Computed values

Crystal  Symmetry  Method  Result
zincblende TiC  -  SevenNet-0 (machine-learned potential)  unit cell volume (Z = 4) 107.1 Å³
Pt2Si  Fm-3m  DFT-PBEsol  unit cell volume 182.9 Å³; number of atoms in the cell 12
Ca-Au-Zn compound Ca2AuZn2  Immm  PET-OMat-S (machine-learned potential)  unit cell volume 230.8 Å³; number of formula units Z 2; volume per atom 23.07 Å³
Pb3HgSe4  P4/mmm  hybrid DFT (HSE06)  unit cell volume 224.4 Å³; number of formula units Z 1